Computed values

Q: What does DFT-r2SCAN give for rhombohedral Be2Cd5Se2Te5 [No. 160]?
A: The atomic volume is 29.9 Å3/atom.

Task: estimate the r2SCAN+rVV10 shifted to the HSE06 gap result for monoclinic PuRb2I2Br4 [No. 12].
Answer: refractive index along the b axis at 589 nm 2.01, refractive index at 589 nm at 16° to the c axis 2.03 and 589 nm refractive index along an indicatrix axis inclined at 17° to a 2.16

Task: estimate the DFT-r2SCAN result for Ti2FeCoSb2 [R3m].
Answer: shear modulus 71.5 GPa, elastic modulus (E) 181 GPa, Poisson ratio (ν) 0.27, crystallographic density Dx 7.28 g/cm3, bulk modulus B 129 GPa and A^U 0.04

Task: estimate the r2SCAN+rVV10 result for C2H9B3Cl2N4 [P-1].
Answer: E_hull 137 meV per atom, cohesion energy 4.50 eV per atom and crystallographic density Dx 1.52 g/cm3

Task: estimate the r2SCAN shifted to the HSE06 gap + SOC result for Bi3Ga5O12 [Ia-3d].
Answer: photon energy at which the direct absorption coefficient reaches 10 μm⁻¹ 4.14 eV, α_direct at λ = 589 nm 0.00 per μm and ideal solar cell efficiency for a 0.5 μm thick absorber with direct absorption only 0.0 %

Q: What does DFT-r2SCAN give for tetragonal Pt3MnLa2Ge4 [No. 115]?
A: The size of the spin moment per manganese atom with spin-orbit interaction included is 3.88 μB.

Q: What does r2SCAN + SOC give for electrons in monoclinic Ga2CaBa2P4 [No. 12] (remark: The undoped crystal's own electrons and holes change the coefficient by 10 μV/K or more up to 10¹⁸ per cm³ at 600 K and up to 10¹⁹ at 900 K, and the second set's often at heavier doping and lower temperature too. Those values hang on the gap, and on giving electrons and holes the same relaxation time. r2SCAN usually makes a gap too narrow. HSE06 gives these bands a gap of 0.86 eV)?
A: The thermopower at 300 K for a doping level of 1e+18 cm⁻³ is -433 μV K⁻¹, the thermopower at 300 K for a doping level of 1e+19 cm⁻³ is -245 μV K⁻¹, the thermopower at 300 K for a doping level of 1e+20 cm⁻³ is -114 μV K⁻¹ and the thermopower at 300 K for a doping level of 1e+21 cm⁻³ is -14 μV K⁻¹.

Q: What does r2SCAN+rVV10 give for orthorhombic Sn2TeSe3 [No. 31]?
A: The elastic tensor component C11 is 96.7 GPa, the elastic tensor component C12 is 30.6 GPa, the elastic tensor component C13 is 13.7 GPa, the elastic tensor component C22 is 101 GPa, the elastic tensor component C23 is 14.0 GPa and the elastic tensor component C33 is 26.3 GPa.

Task: estimate the r2SCAN+rVV10 with HSE06 band edges result for a Sr interstitial (Sr_i) in orthorhombic AlSr3As3 [No. 64] (remark: further charges may be stable).
Answer: double donor level (+2/+1) above Ev 1.46 eV and double donor level (+2/+1) below Ec 0.12 eV

Q: What does DFT-r2SCAN give for tetragonal TaGa3Hg8Cu4S16 [No. 82]?
A: The highest magnetic moment on any atom is 0.51 μB, the saturation magnetisation μ_0M_s is 0.00 T, the spin polarization ratio at the Fermi energy (absolute value) is 0.00 % and the energy of the lowest non-ferromagnetic order relative to the ferromagnetic state is -11 meV per magnetic atom.

Task: estimate the DFT-r2SCAN result for LiNbO3-type zinc metatitanate (-3% biaxial strain in the (0001) plane).
Answer: wavenumber of the lowest-lying optical phonon at the Brillouin zone centre (negative if imaginary) 141.1 cm⁻¹, average ε∞ 5.493, n_avg (long-wavelength limit, mean over directions) 2.344 and signed birefringence (nε − nω) -0.078

Q: What does DFT-r2SCAN give for tetragonal ZrHf2Mg2 [No. 139]?
A: The R(450 nm) is 60 %, the R(550 nm) is 59 %, the R(633 nm) is 64 % and the R(650 nm) is 65 %.

Task: estimate the DFT-r2SCAN result for trigonal ZnRh3Sc2 [No. 164].
Answer: volume-normalised absorption cross-section of a small spherical particle in water over 400–700 nm 18 μm²/μm³ and volume-normalised absorption cross-section of a small spherical particle in water over 700–1350 nm 4.9 μm²/μm³

Task: estimate the DFT-r2SCAN result for tetragonal W2V9TiSi4 [No. 115].
Answer: logarithmic moment ω_log of the Eliashberg spectral function at the r2SCAN level 24.3 meV, clean-limit London penetration depth (r2SCAN) 111 nm, intrinsic coherence length ξ0 from r²SCAN 8 nm, Fermi-surface variation of the superconducting energy gap Δ calculated with r2SCAN 34 % and λ⟨ω²⟩ (r2SCAN) 647 meV²

Q: What does DFT-r2SCAN give for tetragonal InZrRu2 [No. 123]?
A: The color coordinate L* is 75, the CIE a* is -2, the CIELAB b* (+ yellow, − blue) is 0.00 and the CIELAB chroma C* is 2.

Task: estimate the DFT-r2SCAN result for the (001) surface of BaTiOF4 [Pbcm] (ending in half a plane of OF2 over BaTiF2).
Answer: mean surface energy γ 0.65 J/m2, height of occupied surface states above the valence-band maximum (VBM) 0.84 eV, E_CBM − ESS (lowest unoccupied surface state) 0.11 eV and mean surface stress (fxx + fyy)/2 (tension positive) 0.6 N/m

Q: What does MACE-MPA-0 (machine-learned potential) give for orthorhombic LiYSSe [No. 35] (remark: without LO-TO splitting)?
A: The maximum zone-center phonon frequency (no LO-TO splitting) is 334 cm⁻¹.

Task: estimate the rev-vdW-DF2 result for TaW3Se8 [Pmm2] (+0.8% biaxial strain in the (010) plane).
Answer: atomic volume 21.2 Å3/atom

Task: estimate the DFT-r2SCAN result for Mg2HgS3 [Fdd2].
Answer: optical dielectric constant 4.86, phonon contribution to the static permittivity 4.50, optical refractive index 2.20, refractive index anisotropy (Δn) 0.013, R (below Eg) 0.141 and electronic polarizability αe 19.1 Å³ per formula unit

Task: estimate the LAK result for rhombohedral AlTa2Se2 [No. 166].
Answer: density of states within about 0.2 eV of the Fermi energy 0.441 states/eV per atom

Q: What does DFT-r2SCAN give for BiCrS2 [R-3m]?
A: The total magnetic moment per atom is 0.00 μB per atom.

Task: estimate the DFT-HSE06 result for monoclinic ZrCs2Cl8 [No. 12].
Answer: calculated min. direct gap 4.14 eV and calculated band gap including spin-orbit coupling 4.11 eV

Task: estimate the r2SCAN + SOC result for electrons in Ba3Sc2S6 [I4/mmm].
Answer: maximum PF/τ at 900 K with a Seebeck coefficient of at least 100 μV/K in magnitude 15 ×10¹⁰ W/(m K² s)

Q: What does DFT-r2SCAN give for the (40-41) surface of RuSi15N32 [R-3]?
A: The surface energy per unit area is 3.48 J/m2.

Q: What does DFT-r2SCAN give for rhombohedral Pd3K2As [No. 166]?
A: The Vzz at the K nucleus is 1.46 ×10²¹ V/m², the asymmetry parameter η of the K EFG tensor is 0.00, the K quadrupolar coupling constant CQ (absolute value) is 2.13 MHz, the position of the highest-frequency peak in the potassium NQR spectrum is 1.07 MHz, the Vzz at the As nucleus is 6.07 ×10²¹ V/m² and the asymmetry parameter η of the As EFG tensor is 0.00.

Q: What does DFT-r2SCAN give for rhombohedral K2GeTe3O12 [No. 166]?
A: The Vzz at the K nucleus is 0.35 ×10²¹ V/m², the asymmetry parameter η of the K EFG tensor is 0.00, the K quadrupolar coupling constant CQ (absolute value) is 0.512 MHz, the position of the highest-frequency peak in the potassium NQR spectrum is 0.256 MHz, the Vzz at the Ge nucleus is -0.59 ×10²¹ V/m² and the asymmetry parameter η of the Ge EFG tensor is 0.00.

Task: estimate the r2SCAN+D3(BJ) result for a sheet of monoclinic Nb2ZrTe6 [No. 12] (2 layers) (remark: doubtful: the reference from which the result counts may be unsound).
Answer: cleavage energy 0.33 J/m2

Q: What does DFT-r2SCAN give for cubic ZnPdSc2 [No. 225]?
A: The interband part of Im ε(ω) at a photon energy of 0.5 eV is 88, the interband part of Im ε(ω) at a photon energy of 0.75 eV is 19, the interband part of Im ε(ω) at a photon energy of 1 eV is 8.0, the interband part of Im ε(ω) at a photon energy of 1.25 eV is 5.5, the interband part of Im ε(ω) at a photon energy of 1.5 eV is 6.8 and the interband part of Im ε(ω) at a photon energy of 2 eV is 5.8.

Q: What does r2SCAN+D3(BJ) give for triclinic C7H9NO2S [No. 1] (at 2 GPa)?
A: The calculated band gap is 4.14 eV.

Task: estimate the DFT-r2SCAN result for BaCaTe2 [R3m].
Answer: wavenumber of the lowest-lying optical phonon at the Brillouin zone centre (negative if imaginary) 75.50 cm⁻¹, average ε∞ 5.653, n_avg (long-wavelength limit, mean over directions) 2.378 and signed birefringence (nε − nω) 0.120

Task: estimate the DFT-HSE06 result for hexagonal Zn3NiIr2Ti3 [No. 189] (on the lattice of Ti3Ir2NiAl3) (remark: doubtful: the average over energy may be far from the value at the Fermi level itself, and can even change the other way).
Answer: density of states within about 0.2 eV of the Fermi energy 0.587 states/eV per atom

Task: estimate the r2SCAN with HSE06 band edges result for V2B3 on SiGe(110) (remark: this method failed its lab check).
Answer: Schottky barrier height for electrons 0.67 eV and Schottky barrier height for holes 0.37 eV